Ag2CO3 (C2/c, No. 15) by GGA-PBE -> volume of the conventional unit cell (Z = 4) 364.7 Å³